Compound; Space group; Case; Functional; Result
sodium lutetium sulfide NaLuS₂; R3̄m; hydrogen at an interstitial site (Hᵢ); DD-RSH-CAM; "transition level above valence band (+1/-1) 2.59 eV; transition level below conduction band (+1/-1) 1.42 eV"
chromium niobium selenide Cr₃Nb₅Se₂₀; P1; -; r2SCAN+rVV10; energy of formation -0.8 eV/atom